DFT results

According to ensemble Monte Carlo (on r²SCAN's valleys corrected by HSE06, with an input set by hand), monoclinic Ag2BeGeO4 in Pc (bands: hse06, direction: fastest, kelvin: 600, field: 100, length: 50, screening: 0.022) (remark: with an input chosen by hand) has a peak electron drift velocity at 600 K of 1.46 10⁷ cm/s, a field required for 90% of maximum electron velocity at 600 K of 64 kV/cm, a field E_p at the maximum of the 600 K electron velocity-field curve of 91 kV/cm, a drop in electron drift velocity from its peak to its value at twice the peak field at 600 K of 26 %, a v_drift (electrons, F = 100 kV/cm, T = 600 K) of 1.45 10⁷ cm/s and an average energy per electron at 600 K in an electric field of 100 kV/cm of 0.551 eV.